Calculated properties

Crystal  Symmetry  Theory  Total magnetic moment per atom [μB/atom]
lanthanum silver antimonide LaAg₂Sb₂  P4/nmm  r²SCAN+rVV10  0.0